ScSbS3 (space group P2_1/m) by G0W0 with spin-orbit coupling → calculated band gap E_g 1.78 eV
TaNi3AlGa (space group Pmma) by SG4 → calculated band gap E_g 0.00 eV
K3SbTe3 (space group R3m) by GW (G0W0 from r2SCAN) → calculated band gap E_g 1.97 eV
AgIBr2 (space group C2/m) by HSE06 → calculated band gap E_g 1.33 eV
trigonal lithium hexafluorozirconate by r2SCAN0 → calculated band gap E_g 10.45 eV
Ba3Sc2F12 (space group P4/mbm) by r2SCAN → calculated band gap E_g 6.85 eV
AlC (space group R-3m) by r2SCAN+rVV10 → calculated band gap E_g 0.89 eV
MgRh3In2 (space group Cmmm), (010) face, slab thickness = 6.7 Å by LDA → calculated band gap E_g 0.00 eV